DFT results

Crystal & Symmetry & Case & Functional & Remark & Result \\
\hline
cotunnite-type lead bromide & No. 62 & - & r2SCAN+rVV10 & - & V_zz(Pb) 4.71 ×10²¹ V/m²; EFG asymmetry (Pb) 0.80 \\
Cd2HgS3 & No. 9 & S on the Hg site (S_Hg) & r2SCAN+rVV10 with HSE06 band edges & further charges may be stable & no-phonon line energy for hole trapping by the defect in charge state 0 0.77 eV; classical barrier for nonradiative hole capture in charge state 0 0.02 eV \\
Ca3MgZn4 & P4/mmm & - & r²SCAN & - & ω_p 5.81 eV; root mean square (RMS) electron velocity on the Fermi surface 7.43 ×10⁵ m/s; ρ_0λ product 12.0 ×10⁻¹⁶ Ω m²; ω_p,min 5.35 eV; maximum Drude plasma frequency 6.03 eV; ρλ product along the best axis 11.1 ×10⁻¹⁶ Ω m² \\
In2P4SnZn & No. 121 & - & PET-OMat-S (machine-learned potential) & - & minimum optical phonon frequency ω_min at the Γ point (imaginary modes negative) 72.20 1/cm; lattice thermal conductivity (κ_xx + κ_yy + κ_zz)/3 at 300 K 34.06 W/m·K; lattice thermal conductivity κ_⊥ (normal to c) at 300 K 34.14 W/m·K; lattice contribution to the c-axis thermal conductivity at 300 K 33.90 W/m·K; average κ_L at 300 K (isotopically pure) 36.23 W/m·K \\
GaMg2N4P & No. 31 & Si dopant on a Ga site (Si_Ga), in the growth that favours it most & r2SCAN with HSE06 band edges & - & E_form at the VBM (q = +1) -1.33 eV; E_form at the VBM (q = -1) 5.37 eV \\
F2In & No. 15 & CB electrons & HSE06 + spin-orbit coupling & - & peak relaxation-time-normalized power factor at 300 K 3.0 ×10¹⁰ W/(m K² s); peak relaxation-time-normalized power factor at 600 K 8.4 ×10¹⁰ W/(m K² s); peak relaxation-time-normalized power factor at 900 K 15 ×10¹⁰ W/(m K² s) \\
BaMg4Mn6O15 & No. 229 & - & r2SCAN+U & - & log-log slope of magnetic moment versus volume 0.27; bulk modulus 137 GPa \\
Fe5Ga7La & No. 44 & - & r²SCAN & - & total magnetic moment per atom 0.94 μB per atom \\
glassy Al0.32Ta0.07Te0.61Ox & - & - & r2SCAN+rVV10 & a learned potential made the glass & ion-clamped dielectric constant 3.85; static dielectric constant κ 15.1 \\
VNi6 & R-3m & - & r²SCAN & - & optical dielectric constant (real part, 633 nm) -19; imaginary relative permittivity (2nk) at 633 nm 26 \\
P-3m1 MgBr2(0001) on R-3m LaCuO2(01-12) & - & - & r2SCAN+rVV10 & - & work of separation (WoS) 0.256 J/m²; shortest nearest-neighbor distance across the interface 3.12 Å; interfacial dipole -0.132 eV \\
SrSnTi2O6 & R3 & - & GGA-PBEsol & - & elastic tensor component C13 53.26 GPa; elastic tensor component C33 69.82 GPa; elastic tensor component C44 38.79 GPa; Voigt-Reuss-Hill Poisson ratio ν_VRH 0.295; isotropic aggregate V_P 5.331 km/s; aggregate shear-wave velocity V_S 2.875 km/s \\